First-principles data

## BaB2S3O13 (space group Pnma), at a temperature of 300 K
r2SCAN results
C_V: 1.91 MJ/(m³ K)

## Sr2MgMoO6 (space group I4/m), at a temperature of 300 K
r2SCAN results
C_V: 2.65 MJ/(m³ K)
cubic anharmonic force as a percentage of the harmonic force at classical thermal displacements: 14

## Nd2Co(SO4)2(TeO3)2 (space group P-1), at a temperature of 300 K
r2SCAN+U results
C_V: 2.04 MJ/(m³ K)

## Cd4Al6O12S (space group I-43m), at a temperature of 300 K
r2SCAN results
C_V: 1.96 MJ/(m³ K)
cubic anharmonic force as a percentage of the harmonic force at classical thermal displacements: 16

## Sr2ZnMoO6 (space group I4/m), at a temperature of 300 K
r2SCAN results
C_V: 2.71 MJ/(m³ K)
cubic anharmonic force as a percentage of the harmonic force at classical thermal displacements: 15

## MnP4O11 (space group P2_1/c), at a temperature of 300 K
r2SCAN+U results
C_V: 1.89 MJ/(m³ K)

## Ba3Rh(CN)3 (space group P6_3/m), at a temperature of 300 K
r2SCAN results
C_V: 1.48 MJ/(m³ K)

## MgMo2O7 (space group P2_1/c), at a temperature of 300 K
r2SCAN results
C_V: 1.91 MJ/(m³ K)

## KBe2B3O7 (space group C2/c), at 300 K
r2SCAN results
C_V: 2.14 MJ/(m³ K)

## BeSeO3·H2O (space group P2_12_12_1), at a temperature of 300 K
r2SCAN results
C_V: 2.28 MJ/(m³ K)